## Na2AmSe3 (C2/m)
HSE results
computed gap of one spin: 4.19 eV

## CaCu₃Co₄O₁₂ (Im3̄)
HSE results
computed gap of one spin: 1.82 eV

## KCrBrCl₂ (P4/mmm)
HSE results
computed gap of one spin: 5.47 eV

## SrIn(PO4)2 (C2/m)
HSE results
computed gap of one spin: 6.49 eV

## Ca₂FeO₄ (I4/mmm)
HSE results
computed gap of one spin: 2.16 eV

## SrSc(BO₃)₂ (R3̄)
HSE results
computed gap of one spin: 7.54 eV

## MnSe₂ (R3̄m)
HSE results
computed gap of one spin: 1.48 eV

## CePa₃O₈ (R3̄m)
HSE results
computed gap of one spin: 5.52 eV

## UScPo3 (Cmcm)
HSE results
computed gap of one spin: 0.28 eV

## Gd3Am2O10 (C2/m)
HSE results
computed gap of one spin: 4.87 eV

## RbMn₃(CO₃)₄ (R32)
HSE results
computed gap of one spin: 5.82 eV

## LiCu₃MnS₄ (P4̄3m)
HSE results
computed gap of one spin: 3.38 eV

## Ca₅PuS₆ (C2/m)
HSE results
computed gap of one spin: 3.40 eV

## Mg6GaO8 (Fm-3m)
HSE results
computed gap of one spin: 6.71 eV

## K2CrI4 (I4/mmm)
HSE results
computed gap of one spin: 4.48 eV